Simulation summary

PET-OMat-S (machine-learned potential) gives TiZr2N3 (P-3m1) a unit cell volume of 67.85 Å³ and a number of formula units Z of 1.
revTPSS predicts that rock-salt CdTe (Fm-3m) has a unit cell volume of 220.6 Å³ and a number of formula units Z of 4.